Simulation summary

formula  space group  method  result
Y3BiRu4O14  R-3m  r2SCAN  vibrational entropy (50 K) 29 J/(mol K); vibrational entropy (100 K) 106 J/(mol K); vibrational entropy (200 K) 282 J/(mol K); vibrational entropy (298 K) 436 J/(mol K); vibrational entropy (600 K) 770 J/(mol K); vibrational entropy (1000 K) 1038 J/(mol K)
Hf2TiTaN  P4/mmm  PBEsol+DMFT  electronic heat capacity coefficient γ 7.505 mJ/(mol K²)